DFT results

1. monoclinic Ba$_{2}$Bi$_{2}$O$_{2}$Se$_{3}$ (C2/m): r2SCAN+rVV10 mean Bader effective charge Q$_{B}$ of Ba 1.52 e, mean Bader effective charge Q$_{B}$ of Bi 1.37 e, mean Bader effective charge Q$_{B}$ of O -1.31 e, mean Bader effective charge Q$_{B}$ of Se -1.06 e
2. NiAs-type ScTe (P6$_{3}$/mmc): r2SCAN meta-GGA ρ$_{calc}$ 5.58 g/cm³, E$_{compound}$ − E$_{competing}$ phases -12 meV/atom, E$_{coh}$ 4.49 eV/atom, N(E$_{F}$) 0.69 per eV per atom; vs observed: density = 5.65 g/cm³ (hexagonal, 298 K)
3. InTaO4 (Pbcn): r2SCAN + SOC spin splitting ΔE$_{VB}$ 0.00 meV, spin-splitting coefficient α$_{VB}$ 0.00 eV Å, CB spin splitting 0.00 meV, conduction band spin splitting parameter α$_{c}$ 0.00 eV Å
4. monoclinic DyIBr$_{2}$ (C2/m): r2SCAN+rVV10 mean Bader effective charge Q$_{B}$ of Dy 1.98 e, mean Bader effective charge Q$_{B}$ of I -0.62 e, mean Bader effective charge Q$_{B}$ of Br -0.68 e
5. orthorhombic Y$_{3}$AuS (Pnma): r2SCAN+rVV10 V/N 24.8 Å^3/atom
6. monoclinic Sr$_{2}$TmTaO$_{6}$ (10$\bar{1}$) surface (P2$_{1}$/c), O termination above O and O: r2SCAN meta-GGA outward displacement of the outermost O atoms relative to the slab centre -0.35 Å
7. trigonal VBr$_{2}$ (P$\bar{3}$m1): r2SCAN+U+rVV10 C11 65.9 GPa, C12 16.5 GPa, C13 10.1 GPa, C33 26.5 GPa, C44 7.0 GPa, C14 -3.2 GPa
8. tetragonal CoRuSe$_{2}$ (P$\bar{4}$m2): r2SCAN+rVV10 wavelength of the reflectance dip 400 nm, reflectance at the dip 37 %
9. trigonal Y$_{2}$Cu$_{6}$Zn (P$\bar{3}$m1): r2SCAN meta-GGA V/N 15.8 Å^3/atom
10. C15 ZrV2 (Fd-3m), (110) surface: DFT (PBEsol) surface energy per unit area 2.32 J/m^2
11. orthorhombic Zr$_{2}$Rh$_{5}$Ga (Pbam): r2SCAN meta-GGA ħω_p 3.20 eV, root-mean-square Fermi velocity 3.30 ×10⁵ m/s, electrical resistivity times electron MFP 17.2 ×10⁻¹⁶ Ω m², minimum plasma frequency 2.62 eV, ω$_{p}$,max 3.68 eV, product of resistivity and electron mean free path along the most favourable axis 13.3 ×10⁻¹⁶ Ω m²
12. cubic TiTaCo$_{6}$ (Fm$\bar{3}$m): DFT (PBEsol) total magnetic moment per atom 0.00 Bohr magnetons per atom
13. cubic double perovskite Sr$_{2}$AlNbO$_{6}$: HSE06 hybrid DFT computed lowest direct bandgap 4.52 eV, computed fundamental gap including spin–orbit effects 4.48 eV
14. SrGaF5 (C2/c): r2SCAN meta-GGA Pugh ratio (K/G) 2.67, longitudinal sound velocity 5.23 km s⁻¹, shear-wave speed c$_{s}$ 2.62 km s⁻¹, v$_{m}$ 2.93 km s⁻¹, Debye characteristic temperature 350 K, minimum lattice thermal conductivity κ$_{min}$ 0.94 W/(m·K)
15. monoclinic Ca$_{4}$Nb$_{2}$O$_{9}$ (P2$_{1}$/c), oxygen-site vacancy (VO), crystallographic site 4e at (0.48, 0.21, 0.22), synthesis conditions most favoring the defect: r2SCAN with HSE06 band edges (remark: further charges may be stable) E$_{f}$(q = +2, E$_{F}$ = E$_{VBM}$) -6.01 eV, E$_{f}$(q = +1, E$_{F}$ = E$_{VBM}$) -2.20 eV, E$_{f}$(q = 0, E$_{F}$ = E$_{VBM}$) 2.06 eV
16. monoclinic Ag$_{3}$Zn$_{2}$ (C2/c): r2SCAN meta-GGA partial DOS of Ag 4d states at E$_{F}$ per eV and Ag atom 0.037, partial DOS of Zn 3d states at E$_{F}$ per eV and Zn atom 0.005